First-principles data

TaW3N [P4/nmm]
functional: r²SCAN
total magnetic moment: 0.00 μB/formula unit

Co7Ga [I4/mmm]
functional: HSE06
remark: another spin order may be lower
net magnetic moment per formula unit: 12.51 μB

K3Cr2P3S12 [P2_1/c]
functional: B3LYP
remark: it relaxed far from the starting structure; in its own antiferromagnetic order
net moment per formula unit: 0.00 μB

Hg2CdS3 [Cc]
functional: r²SCAN+rVV10
total magnetic moment: 0.00 μB/formula unit

FePtNi6 [P4/mmm]
functional: LDA
magnetic moment per formula unit: 6.43 μB

Bi2RuAlO6 [P4/mmm]
functional: PBE
remark: another spin order may be lower
net moment: 1.03 μB per formula unit

ScPd7 [Fm-3m]
functional: r²SCAN
net magnetic moment: 0.00 μB per formula unit

Sn7Ge16TaO48 [C2]
functional: r²SCAN
net moment: 0.00 μB/formula unit

Li2Ge3ON4 [Pca21]
functional: r²SCAN+rVV10
magnetic moment per formula unit: 0.00 μB

MoCr22C6 [Fm-3m]
functional: r²SCAN
magnetic moment: 0.00 μB per formula unit

Cr2Pd2Ag3Au [Fmmm]
functional: LDA
remark: another spin order may be lower
total magnetic moment: 8.48 μB per formula unit

Cu3TiTa3O11 [C222_1]
functional: r²SCAN
magnetic moment per formula unit: 0.00 μB

Nb5Se2 [I4/mmm]
functional: r²SCAN
magnetic moment: 0.00 μB/formula unit

YAg3Sc2S6 [P31m]
functional: r²SCAN
net moment: 0.00 μB per formula unit

AlSnAsO6 [P312]
functional: r²SCAN
magnetic moment per formula unit: 0.00 μB

NbAuSn2 [I4/mmm]
functional: r²SCAN
net moment: 0.00 μB per formula unit

VHfS2Se2 [P-3m1]
functional: LDA
remark: another spin order may be lower
net magnetic moment: 1.08 μB/formula unit

LiAgCeCl6 [P312]
functional: r²SCAN+rVV10
magnetic moment: 0.00 μB/formula unit

LiPbOBr [Pnma]
functional: r²SCAN
total magnetic moment: 0.00 μB/formula unit

Mn2Co4AlGe [R-3m]
functional: optPBE-vdW
total spin moment: 9.01 μB/formula unit

Li2PdAs [Fm-3m]
functional: r²SCAN
total magnetic moment: 0.00 μB/formula unit

Cs3CrMn2As3 [Cmme]
functional: r²SCAN
magnetic moment: 0.00 μB/formula unit

CaZrO [P-3m1]
functional: r²SCAN
total magnetic moment: 0.00 μB/formula unit

Hf4MnN2 [Cmcm]
functional: r²SCAN
magnetic moment per formula unit: 0.00 μB

TiZr2Se6 [Immm]
functional: PBE
remark: another spin order may be lower
net magnetic moment per formula unit: 0.58 μB

Ac9Sb4As2N3 [Pnma]
functional: r²SCAN+rVV10
net magnetic moment: 0.00 μB per formula unit

LuMnN [P4/nmm]
functional: r²SCAN
net moment per formula unit: 0.01 μB

Ni5Al [Pmmn]
functional: rev-vdW-DF2
remark: another spin order may be lower
total spin moment per formula unit: 1.04 μB

CaCrF5 [Immm]
functional: r²SCAN
magnetic moment: 0.00 μB/formula unit

RhSn4 [R-3m]
functional: r²SCAN
magnetic moment: 0.00 μB per formula unit

marcasite-type iron diphosphide
functional: r²SCAN
magnetic moment: 0.00 μB/formula unit

MgNiPb [Pnma]
functional: r²SCAN
net moment per formula unit: 0.00 μB